First-principles data

HSE06 + SOC gives electrons in rock-salt ZnO [Fm-3m] a highest power factor over relaxation time (300 K) of 2.0 ×10¹⁰ W/(m K² s), a highest power factor over relaxation time (600 K) of 5.5 ×10¹⁰ W/(m K² s) and a highest power factor over relaxation time (900 K) of 10 ×10¹⁰ W/(m K² s).
r²SCAN + SOC gives p-type conduction in CdSb-type ZnAs (remark: The undoped crystal's own electrons and holes change the coefficient by 10 μV/K or more up to 10¹⁸ per cm³ at 600 K and up to 10¹⁹ at 900 K, and the second set's often at heavier doping and lower temperature too. Those values hang on the gap, and on giving electrons and holes the same relaxation time. r2SCAN usually makes a gap too narrow. HSE06 gives these bands a gap of 0.90 eV) a highest power factor over relaxation time (300 K) of 5.2 ×10¹⁰ W/(m K² s), a highest power factor over relaxation time (600 K) of 14 ×10¹⁰ W/(m K² s) and a highest power factor over relaxation time (900 K) of 25 ×10¹⁰ W/(m K² s).